First-principles data

r2SCAN+U gives K2MnV4O12 in P21/c a magnetic transition temperature from mean-field theory (MFT) of 9.6 K and a ΘCW of 9.6 K.
r2SCAN+U+rVV10 predicts that Rb2LiVBr6 in C2/m has a magnetic transition temperature from mean-field theory (MFT) of 4.5 K and a ΘCW of -4.1 K.
r2SCAN predicts that Rh2PdPt9 in P4/mmm has a magnetic transition temperature from mean-field theory (MFT) of 591 K and a ΘCW of 439 K.
r2SCAN gives LaCrS3 in Pnma a magnetic transition temperature from mean-field theory (MFT) of 144 K, a ΘCW of 34 K, a spin wave (SW) bandwidth WSW of 40 meV and a maximum spin-wave velocity of 7.5 km s⁻¹.
r2SCAN+U gives CaCo2(P2O7)2 in P1 a magnetic transition temperature from mean-field theory (MFT) of 72 K, a ΘCW of -92 K, a spin wave (SW) bandwidth WSW of 11 meV and a maximum spin-wave velocity of 6.4 km s⁻¹.